| Crystal | Space group | Case | Theory | Clamped-ion permittivity ε$_{∞}$ used for AMSET transport calculations |
|---|---|---|---|---|
| BeCdSi$_{2}$P$_{4}$ | I$\bar{4}$ | - | perturbation theory (r2SCAN) | 9.4 |
| BaAu$_{2}$SnS$_{4}$ | I222 | - | perturbation theory (r2SCAN) | 6.3 |
| Rb$_{3}$Ag$_{3}$P$_{2}$ | R$\bar{3}$m | - | perturbation theory (r2SCAN) | 6.4 |
| Cd$_{5}$TeS$_{4}$ | I$\bar{4}$m2 | - | perturbation theory (r2SCAN) | 6.0 |
| BaMg4SnBi2 | R-3m | temperature: 900, bands: hse06, carriers: electrons, doping: 19 | perturbation theory (r2SCAN) | 12.1 |